## PtCa4 (Pm-3m, No. 221)
HSE06 results
lowest optical phonon at the zone centre (negative if imaginary): 54.44 cm⁻¹

## VAu3Se4 (P-43m, No. 215), ε_biax = +0.75% in the (110) plane
r2SCAN results
lowest optical phonon at the zone centre (negative if imaginary): 25.22 cm⁻¹